Calculated properties

When a film of CuZn(110) on Sn-ended orthorhombic perovskite-type SrSnO3(010) is calculated with r²SCAN+rVV10 (remark: this method failed a lab check: a work of adhesion's change between two substrates), the ideal work of separation (W_sep) is 1.53 J m-2, the Wad (capped at 2γ_metal) is 1.53 J m-2 and the angle of contact is 93 deg.